Simulation summary

[PBEsol] Nb2ReAl in Fm-3m, #225: net magnetic moment = 0.00 μB per formula unit
[r2SCAN] La6UN8 in Fm-3m, #225: total magnetic moment = 0.00 μB per formula unit
[r2SCAN] Ca4Zn2N in I41/amd: total magnetic moment per formula unit = 0.00 μB
[PBE+U] SbFeO3 in R3m (remark: other calculations of this phase find no net moment): total spin moment per formula unit = 5.0 μB